{"compound": "rhombohedral DyOF", "method": "r²SCANh", "remark": "4f levels left out", "computed least direct gap [eV]": 6.41, "computed band gap with spin-orbit coupling [eV]": 6.38}
{"compound": "InSbSe", "space_group": "Pm", "method": "HSE", "computed least direct gap [eV]": 1.67, "computed band gap with spin-orbit coupling [eV]": 1.31, "computed least direct gap with spin-orbit coupling [eV]": 1.61}
{"compound": "ThPo2", "space_group": "P-3m1", "method": "HSE06+D3", "computed least direct gap [eV]": 1.54, "computed band gap with spin-orbit coupling [eV]": 0.51, "density [g/cm³]": 9.28, "energy above competing phases [meV/atom]": 163}
{"compound": "BiSrRaI", "space_group": "R3m", "method": "HSE", "computed least direct gap [eV]": 1.50, "computed band gap with spin-orbit coupling [eV]": 0.99, "computed least direct gap with spin-orbit coupling [eV]": 0.99}
{"compound": "U2CrNa2Se6", "space_group": "C2/m", "method": "HSE", "computed least direct gap [eV]": 1.16}
{"compound": "Ga2Ag2SeS3", "space_group": "C2", "method": "r²SCAN", "computed least direct gap [eV]": 1.39}
{"compound": "beta-AlK3F6", "space_group": "I4/m", "method": "r²SCAN", "computed least direct gap [eV]": 7.60}
{"compound": "Cs2Te5", "space_group": "Cmcm", "method": "r²SCAN+rVV10", "computed least direct gap [eV]": 0.54, "computed band gap with spin-orbit coupling [eV]": 0.48}
{"compound": "HoPdSb", "space_group": "F-43m", "method": "HSE", "remark": "4f levels left out", "computed least direct gap [eV]": 1.31, "computed band gap with spin-orbit coupling [eV]": 0.37, "computed least direct gap with spin-orbit coupling [eV]": 1.21}
{"compound": "LaBr2F", "space_group": "R3m", "method": "HSE", "computed least direct gap [eV]": 5.10, "computed band gap with spin-orbit coupling [eV]": 4.78, "computed least direct gap with spin-orbit coupling [eV]": 4.98}
{"compound": "VAgB2O6", "space_group": "Cmc21", "method": "r²SCAN", "computed least direct gap [eV]": 1.76}
{"compound": "BiCuO2", "space_group": "Pbca", "method": "r²SCAN+U", "computed least direct gap [eV]": 2.01, "computed band gap with spin-orbit coupling [eV]": 1.67}
{"compound": "UAcLiO5", "space_group": "C2/c", "method": "HSE", "computed least direct gap [eV]": 3.77, "computed band gap with spin-orbit coupling [eV]": 3.51, "computed least direct gap with spin-orbit coupling [eV]": 3.51}
{"compound": "AgPbBiCl6", "space_group": "P-31c", "method": "r²SCAN+rVV10", "computed least direct gap [eV]": 3.03, "computed band gap with spin-orbit coupling [eV]": 1.73}
{"compound": "Hf3GaN5", "space_group": "Imm2", "method": "r²SCAN", "computed least direct gap [eV]": 0.80}
{"compound": "CuCaLi3Te3", "space_group": "I-4m2", "method": "HSE", "computed least direct gap [eV]": 2.47}
{"compound": "C9H12N4S", "space_group": "P-1", "method": "HSE", "computed least direct gap [eV]": 3.21, "computed band gap with spin-orbit coupling [eV]": 3.19}
{"compound": "C11H18N2Sn", "space_group": "P-1", "method": "HSE", "computed least direct gap [eV]": 3.93, "computed band gap with spin-orbit coupling [eV]": 3.93, "computed least direct gap with spin-orbit coupling [eV]": 3.93}
{"compound": "Ce2Ti2O5Se2", "space_group": "I4/mmm", "method": "HSE", "computed least direct gap [eV]": 0.34}
{"compound": "CuAlGeSiP4", "space_group": "Pc", "method": "HSE", "computed least direct gap [eV]": 1.19, "computed band gap with spin-orbit coupling [eV]": 0.98}
{"compound": "La3MgAlSe7", "space_group": "P63", "method": "HSE", "computed least direct gap [eV]": 3.16, "computed band gap with spin-orbit coupling [eV]": 2.73, "computed least direct gap with spin-orbit coupling [eV]": 3.04}
{"compound": "MgBaHF3", "space_group": "Cmcm", "method": "r²SCAN", "computed least direct gap [eV]": 5.48}
{"compound": "Sr6Co3FeO12", "space_group": "C2", "method": "r²SCAN+U", "computed least direct gap [eV]": 1.36}
{"compound": "Ag3PSe4", "space_group": "Pmn21", "method": "r²SCAN+rVV10", "computed least direct gap [eV]": 0.99}